{"formula": "InTe2", "sg": "C2/m", "xc": "r2SCAN+rVV10", "unscreened plasma frequency [eV]": 0.51, "Fermi-surface rms average of v_F [×10⁵ m/s]": 2.46, "electrical resistivity times electron MFP [×10⁻¹⁶ Ω m²]": 529, "lowest plasma frequency ω_p [eV]": 0.27, "largest intraband plasma frequency [eV]": 0.64, "ρλ along the most favorable axis [×10⁻¹⁶ Ω m²]": 359}
{"formula": "Sr2GaBiSb", "sg": "Pmmn", "xc": "r2SCAN+rVV10", "mean atoms-in-molecules (AIM) charge on Sr [e]": 1.40, "mean atoms-in-molecules (AIM) charge on Ga [e]": -0.21, "mean atoms-in-molecules (AIM) charge on Bi [e]": -1.05, "mean atoms-in-molecules (AIM) charge on Sb [e]": -1.55}
{"formula": "Ge→Si substitution at the NiGe(212)/Ge(001) junction interface", "case": "0.78×10¹⁴ cm⁻²", "xc": "r2SCAN", "remark": "the Fermi level reaches a band edge; an idealized interface; this method failed its lab check", "n-SBH shift relative to the undoped interface [eV]": 0.01}
{"formula": "BeLi2Cl4", "sg": "Pnma, #62", "xc": "r2SCAN", "B/G ratio": 1.66, "compressional wave velocity [km/s]": 4.79, "sound velocity v_T (shear mode) [km/s]": 2.77, "v_m [km/s]": 3.07, "θ_D [K]": 344, "minimum lattice contribution to the thermal conductivity [W m-1 K-1]": 0.81}